MnCo2PtNi4 intermetallic [#123] was studied in LDA (remark: another spin order may be lower), where its net moment equals 7.71 μB per formula unit.
Ti2CoPd3Ge3 [Amm2] was studied in SOGGA (remark: another spin order may be lower), where its net moment equals 2.04 μB per formula unit.
Fe8TiO14 (iron titanium oxide) [#146] was studied in r2SCAN+U, where its net moment equals 3.33 μB per formula unit.
Within SCAN, VSnS4 (vanadium tin sulfide) [#65] (remark: another spin order may be lower) is found to have a net moment of 1.06 μB per formula unit.
LiNpO4 (lithium neptunium oxide) [#166] was studied in r2SCAN, where its net moment equals 0.00 μB per formula unit.
Mo2IrCo intermetallic [#156] was studied in LDA (remark: another spin order may be lower), where its net moment equals 0.56 μB per formula unit.
CuPd16Se31 (copper palladium selenide) [#1] was studied in r2SCAN, where its net moment equals 0.00 μB per formula unit.
Within r2SCAN, Ag2Al2O5 [C2/m] is found to have a net moment of 0.00 μB per formula unit.